DFT results

crystal	symmetry	functional	result
barium nickel silicide (BaNi2Si)	R3m, no. 160	MACE-MPA-0 (machine-learned potential)	conventional cell volume (hexagonal axes) 249.3 Å³; number of formula units Z 3; volume per atom 20.78 Å³
Hg2Zn7CdS4Se6	Cm, no. 8	PET-OMAD-S (machine-learned potential)	conventional cell volume 912.3 Å³; number of formula units Z 2
intermetallic InHfZn	I4mm, no. 107	OFR2	conventional cell volume 113.3 Å³; number of formula units Z 2
Co2Al2Te5	P63/mmc	r2SCAN+rVV10	conventional cell volume 468.9 Å³; number of atoms in the cell 18
Tl2SnPbS3	Cm	r2SCAN+rVV10+SOC	conventional cell volume 376.6 Å³; number of formula units Z 2
bismuth cobalt oxide (Bi2CoO5)	P1, no. 1	r2SCAN+U+rVV10	conventional cell volume 829.4 Å³; number of formula units Z 8
AgInTe2	P-4m2	r2SCAN+rVV10	conventional cell volume (Z = 1) 133.6 Å³
rhenium cobalt phosphide (ReCoP)	Pnma, no. 62	PBE	conventional cell volume (Z = 4) 143.0 Å³
tetragonal BaTiO3	P4mm, no. 99	PBEsol	conventional cell volume 63.28 Å³; number of atoms in the cell 5; volume per atom 12.66 Å³
intermetallic LaHgGa	P-6m2, no. 187	PBE	conventional cell volume (Z = 1) 76.95 Å³
bismuth tungsten oxide (Bi2WO6)	C2/m, no. 12	PBEsol	conventional cell volume 495.4 Å³; number of formula units Z 4
Ti4O7	P-1	vdW-DF3-opt2	conventional cell volume (Z = 2) 231.2 Å³; volume per atom 10.51 Å³
intermetallic Hf2WIn	P4/mmm, no. 123	AM05	conventional cell volume 78.17 Å³; number of formula units Z 1
titanium molybdenum gallium hydride (Ti3Mo2Ga3H)	P6_3/mcm, no. 193	r²SCAN	conventional cell volume (Z = 2) 258.5 Å³
hexagonal ReB2	-	PBEsol	conventional cell volume (Z = 2) 54.19 Å³
intermetallic TiHfCr4	F-43m, no. 216	PBEsol	conventional cell volume 328.0 Å³; number of formula units Z 4